DFT results

When monoclinic CuTa2P6O21 in P21/c is calculated with r2SCAN, the energy of formation is -2.4 eV per atom. We ran r2SCAN on orthorhombic AlPtFe in Cmcm and found that its energy of formation is -0.7 eV per atom.